crystal & space group & method & unit-cell volume (36 atoms) [Å³] \\
\hline
Li6NiCo2O6F3 & C2/m & r2SCAN+U & 289.8 \\